* BiGe$_2$NbO$_6$ [R3]: B1WC calculated smallest direct gap 3.194 eV